First-principles data

DFT-r2SCAN gives Au2Sn2Zn3 in P63/mmc a Vzz at the Sn nucleus of 1.22 ×10²¹ V/m² and an asymmetry parameter η of the Sn EFG tensor of 0.00.